{"formula": "Au₂MgO₄", "sg": "P2₁/c, monoclinic", "xc": "r2SCAN", "shear modulus [GPa]": 44, "Young's modulus [GPa]": 114}
{"formula": "AsP₂S₃Sc₆", "sg": "C2/m, monoclinic", "xc": "r2SCAN", "width of hyperbolic range [eV]": 0.00, "mean interband ε2 from 800 to 2500 nm": 3.9}